Calculated properties

MnCrO3 (P-1, no. 2) | r2SCAN+U | magnetic moment per formula unit 0.00 μB
Zn3MoO6 (P31m, no. 157) | DFT-r2SCAN | total magnetic moment 0.00 μB per formula unit